PtNa2H2F8 (C2/m)
functional: r2SCAN
field gradient Vzz (Na): -0.45 ×10²¹ V/m²
field gradient's asymmetry (Na): 0.49
quadrupole coupling size (Na): 1.13 MHz
highest NQR line (Na): 0.587 MHz
field gradient Vzz (H): 3.39 ×10²¹ V/m²
field gradient's asymmetry (H): 0.00

CdAs2 (P41212), at 300 K
functional: r2SCAN+rVV10
lattice thermal conductivity (a): 4.1 W/(m K)
lattice thermal conductivity (b): 4.1 W/(m K)
lattice thermal conductivity (c): 3.7 W/(m K)

AlPdTa (I4mm)
functional: r2SCAN
elastic constant (C11): 306 GPa
elastic constant (C12): 130 GPa
elastic constant (C13): 141 GPa
elastic constant (C33): 278 GPa
elastic constant (C44): 121 GPa
elastic constant (C66): 56.4 GPa

K2GaSb2 (Pnma)
functional: r2SCAN+rVV10 shifted to the HSE06 gap
theoretical onset above band gap: 0.06 eV
onset of direct absorption at 10 per μm: 2.04 eV
direct absorption at 589 nm: 11 per μm
efficiency of an ideal solar cell 0.5 μm thick by direct absorption: 28.4 %